crystal, symmetry, system, method, WF [eV]
CoSc6N4, "I4/mmm, No. 139", (110)-oriented surface, DFT (r2SCAN), 3.07
Ti3Ni4Zn, R-3m, "(10-11) surface, ending in half a plane of Zn over Ni", DFT (r2SCAN), 4.15
Rh2FeSb, I4/mmm, "(101) surface, ending in half a plane of Sb over Rh", DFT (r2SCAN), 4.73
Pt8Zn, "R-3, No. 148", (0001)-oriented surface, DFT (r2SCAN), 5.57
PtCuAl4, "C2/m, No. 12", "(100)-oriented surface, 6.7 Å film", HSEsol, 4.29
Mn3FeCo4, P4/mmm, "(101) surface, ending in Co over Fe", DFT (r2SCAN), 4.01
Sc4IrCu2Zn, "R-3m, No. 166", "(10-10)-oriented surface, 5.3 Å film", hybrid DFT (HSE06), 3.40
TmRh3C, "Pm-3m, No. 221", "(111)-oriented surface, TmRh3 termination above C", DFT (r2SCAN), 4.58